When SnP3 in R-3m is calculated with r²SCAN, the rms Fermi velocity √⟨v_F²⟩ is 0.72 ×10⁶ m/s, the ħω_ln is 18 meV, the coupling-weighted RMS phonon energy is 25 meV, the λ⟨ω²⟩ is 220 meV², the λ-weighted median phonon energy is 18 meV and the phonon cutoff energy is 52 meV.
When Sc4SeS3 in P63/mmc is calculated with r²SCAN, the rms Fermi velocity √⟨v_F²⟩ is 0.39 ×10⁶ m/s, the ħω_ln is 21 meV, the coupling-weighted RMS phonon energy is 23 meV, the λ⟨ω²⟩ is 200 meV², the λ-weighted median phonon energy is 20 meV and the phonon cutoff energy is 44 meV.
We ran r²SCAN on L21 TmPd2In and found that its rms Fermi velocity √⟨v_F²⟩ is 0.78 ×10⁶ m/s, its ħω_ln is 8.0 meV, its coupling-weighted RMS phonon energy is 9.9 meV, its λ⟨ω²⟩ is 50 meV², its λ-weighted median phonon energy is 8.5 meV and its phonon cutoff energy is 19 meV.
When HoAuAl in Pnma is calculated with r²SCAN, the rms Fermi velocity √⟨v_F²⟩ is 0.44 ×10⁶ m/s, the ħω_ln is 12 meV, the coupling-weighted RMS phonon energy is 16 meV, the λ⟨ω²⟩ is 140 meV², the λ-weighted median phonon energy is 10 meV and the phonon cutoff energy is 38 meV.